Calculated properties

According to DFT-HSE06, Bi2CuVO7 (P-1) has a calculated minimum vertical gap between the valence and conduction bands of 1.08 eV, a calculated fundamental gap including spin–orbit effects of 0.70 eV and a calculated direct band gap with SOC of 1.02 eV.
According to DFT-HSE06, trigonal CdZrBr6 (P-31c) has a calculated minimum vertical gap between the valence and conduction bands of 3.62 eV, a calculated fundamental gap including spin–orbit effects of 3.48 eV and a calculated direct band gap with SOC of 3.48 eV.